First-principles data

When a SnSe(010) [Cmcm]/TiNiSn(100) [F-43m] stack is calculated with r²SCAN+rVV10, the work of separation is 1.40 J/m², the shortest distance across is 2.38 Å and the interface dipole is -0.04 eV.
When Bi(0001) on top of B-terminated TiB2(0001) is calculated with r²SCAN+rVV10, the work of separation is 1.34 J/m², the work of adhesion (at most twice the metal's surface energy) is 0.62 J/m², the contact angle is 0 degrees and the spacing is 2.33 Å.
We ran r²SCAN+rVV10 on a PbSb2O6(11-20) [P-31m]/MoTe2(0001) [P6_3/mmc] stack and found that its work of separation is 0.335 J/m², its shortest distance across is 3.15 Å and its interface dipole is 0.388 eV.
When a Bi4Se3(0001) [R-3m]/SmSF(001) [P4/nmm] stack is calculated with r²SCAN+rVV10 (remark: this method failed a lab check: work of separation), the work of separation is 0.39 J/m².
When I4/mcm Hf2Si(101) on P63/mmc GaSe(0001) is calculated with r²SCAN+rVV10 (remark: this method failed a lab check: work of separation), the work of separation is 0.76 J/m².
We ran r²SCAN+rVV10 on I4/m Ba2CaWO6(112) on F-43m InSb(110) and found that its work of separation is 0.694 J/m², its shortest distance across is 2.04 Å and its interface dipole is -1.14 eV.
When a Pt3Te4(0001) [R-3m]/VNi3(101) [I4/mmm] stack is calculated with r²SCAN+rVV10, the work of separation is 2.47 J/m², the shortest distance across is 2.33 Å and the contact potential is 0.00 eV.
When an InAs(110) [F-43m]/BaAgP(10-10) [P6_3/mmc] stack, fit 2 is calculated with r²SCAN+rVV10, the work of separation is 0.843 J/m², the shortest distance across is 2.60 Å and the interface dipole is 0.712 eV.
We ran r²SCAN+rVV10 on P63/m Ba4Ta2O9(10-12) on P42/mnm MgF2(110) and found that its work of separation is 0.759 J/m², its shortest distance across is 1.95 Å and its interface dipole is -1.20 eV.
We ran r²SCAN+rVV10 on a LiCl(100) [Fm-3m]/SiO2(001) [P4_12_12] stack and found that its work of separation is 1.09 J/m², its shortest distance across is 1.84 Å and its interface dipole is -2.19 eV.
We ran r²SCAN+rVV10 on a RbLuO2(0001) [R-3m]/RbTbS2(0001) [R-3m] stack, fit 2 and found that its work of separation is 1.07 J/m², its shortest distance across is 2.67 Å and its interface dipole is -0.134 eV.
When Pm-3m RbCaF3(110) on F-43m GaAs(110) is calculated with r²SCAN+rVV10, the work of separation is 0.804 J/m², the shortest distance across is 1.92 Å and the interface dipole is -1.48 eV.
When Sn(100) on top of C54-type TiSi2(010) is calculated with r²SCAN+rVV10, the work of separation is 1.46 J/m², the work of adhesion (at most twice the metal's surface energy) is 1.19 J/m², the contact angle is 0 degrees and the spacing is 2.12 Å.
We ran r²SCAN+rVV10 on a KSnAs(10-10) [P6_3mc]/GaSb(110) [F-43m] stack and found that its work of separation is 0.577 J/m², its shortest distance across is 2.71 Å and its interface dipole is -1.52 eV.
When a V8N(100) [P4_2/mnm]/VN(100) [Fm-3m] stack is calculated with r²SCAN+rVV10, the work of separation is 4.70 J/m², the shortest distance across is 1.90 Å and the contact potential is 1.13 eV.
When P21/m V2O5(001) on P42/nmc HfO2(101) is calculated with r²SCAN+rVV10, the work of separation is 0.56 J/m², the shortest distance across is 2.26 Å and the interface dipole is -0.02 eV.